First-principles data

TaCu3TeSe2S (Cm, monoclinic); r2SCAN (remark: signs depend on the cell's orientation); electronic part of the linear electro-optic coefficient r13 1.05 pm/V; electronic part of the linear electro-optic coefficient r51 1.04 pm/V; electronic part of the linear electro-optic coefficient r21 -0.79 pm/V; electronic part of the linear electro-optic coefficient r23 -0.86 pm/V; electronic part of the linear electro-optic coefficient r42 -0.83 pm/V; electronic part of the linear electro-optic coefficient r62 -0.78 pm/V